When Ga5Pd2Y4 (P2/m) is calculated with DFT-r2SCAN, the Vzz at the Pd nucleus is 14.8 ×10²¹ V/m², the Pd-site field-gradient asymmetry parameter is 0.18, the magnitude of CQ(Pd) is 236 MHz and the frequency of the uppermost Pd NQR line is 70.3 MHz.

We ran r2SCAN+U on barium chromate(V) (Cc) and found that its elastic stiffness C46 is 6.2 GPa.

When GaMnGe (P4/nmm) is calculated with PBEsol+DMFT, the largest persistent d-electron local moment in the paramagnet is 2.466 Bohr magnetons and the maximum instantaneous local moment of a d shell is 2.939 Bohr magnetons.

When PbSeHI (P63mc) is calculated with an optimally tuned hybrid (PBE-based, with a spin-orbit correction), the calculated energy difference ΔEg between the smallest direct and fundamental band gaps using the optimally tuned (OT) hybrid is 0.86 eV.